First-principles data

PBE+D3(BJ) predicts that B2NP (Amm2) has a longest distance from P to its first shell of neighbours of 2.012 Å.